First-principles data

We ran r2SCAN on Ca2Pt2In3Sn [Cm] and found that its plasma frequency is 4.60 eV, its rms Fermi velocity is 7.51 ×10⁵ m/s, its resistivity times mean free path is 18.4 ×10⁻¹⁶ Ω m², its lowest plasma frequency is 4.14 eV, its highest plasma frequency is 4.98 eV and its resistivity times mean free path along best axis is 15.8 ×10⁻¹⁶ Ω m². In the lab, Y2Fe17C3 (phase not stated) shows a magnetic anisotropy constant of -0.3 MJ/m³ and a saturation magnetisation of 1.26 T. When Y2Fe17C3 (yttrium iron carbide) [R-3m, No. 166] is calculated with r²SCAN + spin-orbit coupling, the magnetic anisotropy constant is -0.74 MJ/m³, the magnetic anisotropy energy is -0.075 meV per magnetic atom and the spin magnetisation is 1.78 T. Experimentally, Ti (P63/mmc) has a = 2.951, c = 4.679 Å. When α-Ti is calculated with rVV10, the lattice constant a is 2.938 Å and the lattice constant c is 4.655 Å. When BiAuOS [P2_1, No. 4] is calculated with r2SCAN, the elastic constant (C46) is -2.7 GPa. When Pd2CuZn [P4/mmm] is calculated with r2SCAN, the electrons per atom (filled shells, Pd 4d) is 9.5, the band centre from the Fermi level (filled shells, Pd 4d) is -3.10 eV, the electrons per atom (filled shells, Cu 3d) is 9.8, the band centre from the Fermi level (filled shells, Cu 3d) is -2.28 eV, the electrons per atom (filled shells, Zn 3d) is 10 and the band centre from the Fermi level (filled shells, Zn 3d) is -7.34 eV. We ran HSE06 + spin-orbit coupling on ordered Ba0.8Sr0.2Te [R-3m, No. 166] and found that its undoped conductivity over relaxation time (a, 900 K) is 3.1e-05 ×10¹⁸ per Ω m s. We ran LDA on PbAt2 [P6_3mc, No. 186] (under uniaxial strain of +1.2% in the [11-20] direction) and found that its energy relative to the unstrained cell is 0.410 meV/atom and its uniaxial stress, positive in tension is 0.263 GPa. We ran HSE06 on the Ta-Nb-Mo compound TaNb2Mo8 [C2/m, No. 12] ((001) in-plane biaxial strain of +2%, no out-of-plane cell relaxation) and found that its calculated band gap is 0.00 eV. We ran rev-vdW-DF2 on NiGeOS [P4/nmm, No. 129] and found that its formation energy is -0.63 eV/atom. When Pb2Bi2NiTi3O12 [P1, No. 1] is calculated with r²SCAN+U, the formation energy is -2.23 eV/atom. We ran r2SCAN on KSrCuF6 [P312] and found that its formation energy is -2.79 eV/atom. When the (01-11) face of Ba3SrTa2O9 (barium strontium tantalum oxide) [P-3m1, No. 164] (top layer half a plane of BaO, then Ba) is calculated with r2SCAN, the outer atoms move out from slab middle (O) is -0.20 Å and the outer atoms move out from slab middle (Ba) is -0.29 Å. We ran r²SCAN+rVV10 on Rb3ScAs2 [Ibam] and found that its band centre from the valence band top (filled shells, As 4p) is -1.15 eV. When the Ni-Cu-Pb compound NiCuPb2 [P-3m1, No. 164] is calculated with HSE06 (remark: without LO-TO splitting), the highest zone-center phonon frequency is 180 cm-1. We ran r²SCAN with HSE06 band edges on a crystalline Mg gate on a-Al2O3 (remark: a learned potential made the glass; doubtful) and found that its hole barrier is 4.946 eV. When Pa3Pu2O9 (protactinium plutonium oxide) [I-4m2, No. 119] is calculated with r2SCAN, the site moments (Pu) is 4.51 μB. When the Ti-Pd-Cu-Ga compound TiPdCuGa [F-43m, No. 216] is calculated with HSE06, the calculated band gap is 0.00 eV. We ran r2SCAN on ZrMn4P2 (zirconium manganese phosphide) [P4_2/mnm, No. 136] and found that its formation energy is -0.69 eV/atom. We ran r²SCAN+U+rVV10 shifted to the HSE06 gap on Cs3Cr2Cl9 (cesium chromium chloride) [P6_3/mmc, No. 194] and found that its refractive index at long wavelengths is 1.79, its electronic permittivity is 3.19, its refractive index at 589 nm is 1.82, its birefringence at long wavelengths is 0.018, its birefringence at 589 nm is 0.022 and its Abbe number is 29. When GaAl2C [R-3m] is calculated with r2SCAN, the shear modulus is 59.3 GPa, the Young's modulus is 151 GPa, the Poisson ratio is 0.27, the density is 3.85 g/cm³, the hydrostatic bulk modulus is 110 GPa and the universal anisotropy index is 6.6. When vanadium on the titanium site in Ti2O(PO4)2 [P-1, No. 2] (2i site, fractional coordinates 0.14, 0.38, 0.31, growth regime where this defect forms most readily) is calculated with r²SCAN with HSE06 band edges, the formation energy with Fermi level at valence band top (charge +1) is -2.60 eV and the formation energy with Fermi level at valence band top (charge -1) is 3.92 eV. We ran r2SCAN on the Y-Zr-In compound YZr5In6 [Immm, No. 71] and found that its magnetisation is 0.046 T and its spin polarisation at Fermi level is -5 %. When Pd on Si's site in amorphous SiO2 (mean over sites) is calculated with HSE06 (remark: this method missed its lab check; a learned potential made the glass; HSE06 spreads holes too much in silica; often inside a band), the vertical level above valence band (charge 0 to +1) is -0.16 eV and the vertical level below conduction band (charge 0 to +1) is 7.65 eV. When the (100) face of In-Sn compound In2Sn [C2/m, No. 12] (10.0 Å thick layer) is calculated with SevenNet-0 (machine-learned potential), the surface energy is 0.25 J/m2.